Calculated properties

With vdW-DF3-opt2, we obtain for CsAgS (P6<sub>3</sub>/mmc) a unit cell volume (6 atoms) of 173.4 Å³. With PET-OMAD-S (machine-learned potential), we obtain for wurtzite GaP (P63mc) a unit cell volume (Z = 2) of 80.43 Å³.